First-principles data

AM05 gives AuIn6NiPd4 (space group I4/mmm) (remark: doubtful: it includes the strain energy of another functional's geometry) an energy of formation of -0.38 eV per atom. DFT-r2SCAN predicts that BaCaF2 (space group R-3m) (at 300 K) has a median free path (heat carriers) of 59 nm, a median speed (heat carriers) of 2.4 km/s and a median lifetime (heat carriers) of 20 ps. r²SCAN+U and PBEsol+U gives Mg3MoN3 (space group Cmcm) (remark: has imaginary modes) an electronic permittivity of 10.5, a refractive index of 3.25, a birefringence of 1.387, a reflectance below the gap of 0.280, an electronic polarisability of 15.8 Å³ per formula unit and a highest polar longitudinal frequency of 823 cm-1. DFT-HSE06 gives MnGa3O6 (space group P-1) a computed band gap of 3.42 eV. r²SCAN+U+rVV10 gives CaCl6PbV (space group P-31c) an electron density of states mass of 3.6 m_e, an effective density of conduction states at 300 K of 1.7e+20 per cm³, a distance to the next conduction band of its spin of 0.19 eV, a hole mass of 32 m_e, a hole density of states mass of 25 m_e and an effective density of valence states at 300 K of 3.1e+21 per cm³. DFT-r2SCAN gives AsNaO5Ru (space group C2/c) a largest atomic moment of 0.76 μB, a magnetisation of 0.00 T and a lead of parallel spins over the best other order of -129.2 meV per magnetic atom. DFT-PBEsol predicts that Au_Cu (site 2 of 2) in BaCu2Sr3 (space group C2/m) (1 in every 12 substituted) has a density of states within about 0.4 eV of the Fermi level of 0.877 states/eV per atom. DFT-r2SCAN predicts that a vacancy of Mg next to a vacancy of Mg in MgO (space group Fm-3m) has a transition level above valence band (-2/-3) of 1.28 eV. DFT-r2SCAN predicts that the (11-20) face of Al4AsGaSb4 (space group R3m) (6.4 Å thick film) has a surface energy of 0.65 J/m². r²SCAN-L predicts that phi-AgIn2 (space group I4/mcm) has a density of states within about 0.4 eV of the Fermi level of 0.401 states/eV per atom. DFT-PBEsol predicts that Ir8Ni (space group I4/mmm) (at p = 15 GPa) has a volume of 13.3 Å³ per atom. r²SCAN with HSE06 band edges gives Ti_Al in Al2Mg3O12Si3 garnet a zero phonon line (hole capture at charge 0) of 4.46 eV, a relaxation energy (hole capture at charge 0) of 1.25 eV, a mean phonon energy (hole capture at charge 0) of 93 meV, a lower bound on the Huang Rhys factor (hole capture at charge 0) of 13.5, a classical barrier to nonradiative capture (hole capture at charge 0) of 2.07 eV and an emission peak if radiative (hole capture at charge 0) of 3.21 eV. r²SCAN+rVV10 with HSE06 band edges gives V_Te in Bi4GeTe7 (space group P-3m1) (crystallographic site 2d, x/a = 1/3, y/b = 2/3, z/c = 0.65) (remark: further charges may be stable) a transition level above valence band (0/-2) of 0.69 eV and a transition level below conduction band (0/-2) of 0.27 eV. PBE0 predicts that Lu7O32RuY8 (space group Cm) has an energy of formation of -2.87 eV per atom. DFT-r2SCAN gives a randomly mixed alloy of (GaxAl1−x)2O3 (x = 0.25) (space group C2/m) an energy of formation of -2.98 eV per atom. r²SCAN+DMFT at 600 K with a fixed double counting, paramagnetic gives Ca2CoN2Ni (space group P4_2/mnm) (double counting: fixed, bands: r2scan, kelvin: 600) a paramagnet's gap by DMFT of 0.0 eV and a paramagnet's largest lasting local moment along one axis by DMFT of 1.26 μB. DFT-r2SCAN predicts that BiGaN2Zr3 (space group P2_1/m) has a net moment of 0.00 μB per atom. r²SCAN+rVV10 with HSE06 band edges predicts that V_As in As14Ba3 (space group P2_1/c) (Wyckoff position 4e (0.34, 0.72, 0.72), at the chemical potential limit most favorable to the defect) (remark: further charges may be stable) has a formation energy with Fermi level in mid gap of 1.30 eV. r²SCAN+rVV10 predicts that K2Te (110) covered by Co2FeAl (110) (remark: this method failed a lab check: work of separation) has a work of separation of 0.847 J/m². HSE06 + SOC gives hole carriers in Ba3O5Sn (space group I4/mcm) a Seebeck coefficient at 900 K (doping 1e+18 per cm³) of 820 μV/K, a Seebeck coefficient at 900 K (doping 1e+19 per cm³) of 622 μV/K, a Seebeck coefficient at 900 K (doping 1e+20 per cm³) of 423 μV/K and a Seebeck coefficient at 900 K (doping 1e+21 per cm³) of 221 μV/K. r²SCAN + SOC predicts that BaP3 (space group P2_1/c) has a undoped Seebeck coefficient (900 K) of -140 μV/K. DFT-r2SCAN gives Li8Sb2Te (space group Immm) an electrons per atom (filled shells, Sb 5s) of 1.6, a band centre from the valence band top (filled shells, Sb 5s) of -8.59 eV, an electrons per atom (filled shells, Sb 5p) of 4.9, a band centre from the valence band top (filled shells, Sb 5p) of -1.63 eV, an electrons per atom (filled shells, Te 5s) of 1.8 and a band centre from the valence band top (filled shells, Te 5s) of -11.36 eV. PET-OMat-S (machine-learned potential) predicts that WC-type MoN (applied [11-20]–[0001] shear of +3.6%) has a lowest optical phonon at the zone centre (negative if imaginary) of 328.9 cm⁻¹. DFT-r2SCAN gives Co7La12Sc (space group R-3) a resistivity times mean free path along worst axis of 40.4 ×10⁻¹⁶ Ω m². PBEsol+DMFT predicts that AsMnTe2 (space group P-3m1) (superlattice with a 3 + 3 repeat) has a largest lasting moment of a d shell in the paramagnet of 4.031 μB and a largest instantaneous moment of a d shell of 4.105 μB. DFT-HSE06 gives the (10-11) face of O3-CrNaO2 (space group R-3m) (outermost layer a half-occupied layer of Na, subsurface O, from the bulk band edges) a surface ionization energy of 4.61 eV. r²SCAN+rVV10 predicts that Cl2F2O14Th2Y4Zr3 (space group P-3m1) has a computed band gap of 2.30 eV. r²SCAN + SOC predicts that PdSe4Sn (space group C2/m) (remark: The undoped crystal's own electrons and holes change the coefficient by 10 μV/K or more up to 10¹⁹ per cm³ at 300 K, up to 10¹⁹ at 600 K and up to 10²⁰ at 900 K, and the second set's often at heavier doping and lower temperature too. Those values, of which some even have their sign reversed, hang on the gap, and on giving electrons and holes the same relaxation time. r2SCAN usually makes a gap too narrow. HSE06 gives these bands a gap of 0.32 eV) has a undoped Seebeck coefficient (best conducting, 300 K) of 65 μV/K, a undoped Seebeck coefficient (best conducting, 600 K) of 50 μV/K, a undoped Seebeck coefficient (best conducting, 900 K) of 43 μV/K, a undoped Seebeck coefficient (second, 300 K) of -204 μV/K, a undoped Seebeck coefficient (second, 600 K) of -157 μV/K and a undoped Seebeck coefficient (second, 900 K) of -109 μV/K. DFT-r2SCAN gives Ba3LaO9Sb2 (space group P-3m1) a daylight through a 10 nm film of 88 %, a width of hyperbolic range of 0.81 eV and a mean interband ε2 from 800 to 2500 nm of 0.00. r²SCAN+U+rVV10 gives Cl5FeNa (space group C2/c) a nearest neighbours (Fe–Cl) of 2.24 Å and a nearest neighbours (Na–Cl) of 2.78 Å. r²SCAN with HSE06 band edges predicts that Sb_Sn in Heusler Ru2SnTi (space group Fm-3m) (Δμ at the growth limit of lowest defect ΔH_f) (remark: further charges may be stable) has a formation energy with Fermi level in mid gap of 0.28 eV. DFT-r2SCAN predicts that CrCu3S4 (space group P-43m) (remark: metallic, and in good metals electrons carry most of the heat) has a bulk over shear modulus of 1.99, a longitudinal sound speed of 4.38 km/s, a transverse sound speed of 2.40 km/s, a mean sound speed of 2.68 km/s, a Debye temperature of 297 K and a minimum lattice thermal conductivity of 0.71 W/(m K).